DFT results

| formula | symmetry | case | theory | remark | result |
|---|---|---|---|---|---|
| In2Al8N8SbAs | P-4 | - | GGA-PBEsol | - | m$_{e}$* 0.18 m_0 |
| Co3 Te4 V1 | P$\bar{4}$3m, #215 | - | PET-OMat-S (machine-learned potential) | - | frequency of the lowest Γ-point optical mode (negative values denote imaginary frequencies) 42.99 cm^-1 |
| Sr4Mg3Ga | P4/mmm | - | r²SCAN | - | calculated band gap 0.00 eV |
| TiCoNiGe | F-43m | - | r²SCAN | - | absorptive part of the interband relative permittivity at 3 eV 19; absorptive part of the interband relative permittivity at 5 eV 12 |
| SrYFe2O6 | Pmn21 | - | r2SCAN+U | - | average Bader charge of Sr 1.61 e; average Bader charge of Y 2.25 e; average Bader charge of Fe 1.92 e; average Bader charge of O -1.28 e |
| BaSrAuP | F-43m | electrons | r2SCAN + spin-orbit coupling | The undoped crystal's own electrons and holes change the coefficient by 10 μV/K or more up to 10¹⁹ per cm³ at 900 K, and the second set's often at heavier doping and lower temperature too. Those values hang on the gap, and on giving electrons and holes the same relaxation time. r2SCAN usually makes a gap too narrow. HSE06 gives these bands a gap of 0.91 eV | thermopower at 600 K for a doping level of 1e+18 cm⁻³ -574 uV/K; thermopower at 600 K for a doping level of 1e+19 cm⁻³ -378 uV/K; thermopower at 600 K for a doping level of 1e+20 cm⁻³ -192 uV/K; thermopower at 600 K for a doping level of 1e+21 cm⁻³ -68 uV/K |
| NaV2O4 | C2/c | - | AM05 | - | V spin magnetic moment m$_{s}$ 0.00 μB |
| Ba1 La1 | P4/nmm, #129 | - | r²SCAN | - | real relative permittivity (n² − k²) at 633 nm -7.2; Im(ε) at 633 nm 14 |
| CaCdMnF6 | P42nm | - | r2SCAN+U | - | electric field gradient V$_{zz}$ at Ca 2.50 ×10²¹ V/m²; electric field gradient asymmetry η at the calcium nucleus 0.22; absolute value of the nuclear quadrupole coupling constant of calcium 2.46 MHz; highest NQR transition frequency for Ca 0.525 MHz; electric field gradient V$_{zz}$ at Cd 5.51 ×10²¹ V/m²; electric field gradient asymmetry η at the cadmium nucleus 0.13 |
| C1 Lu3 Sn1 | Pm$\bar{3}$m, #221 | - | r²SCAN | - | electrical resistivity at 300 K 29.0 μΩ cm |
| Bi1 Ge1 O4 Rb1 | P2$_{1}$/m, #11 | - | r2SCAN shifted to the HSE06 gap | - | RI at 589 nm (along c) 1.84; b-axis refractive index at 589 nm 1.85; index of refraction for 589 nm light polarized perpendicular to the bc-plane 1.91 |
| Mg1 P2 | P4$_{3}$2$_{1}$2, #96 | - | r²SCAN | - | electron DOS effective mass 1.5 m_0; N$_{c}$ at 300 K 4.6e+19 cm⁻³; energy distance from the lowest conduction band to the next 0.02 eV; m$_{h}$ 1.6 m_0; m*$_{DOS}$,h 3.9 m_0; effective DOS N$_{v}$ (T = 300 K) 1.9e+20 cm⁻³ |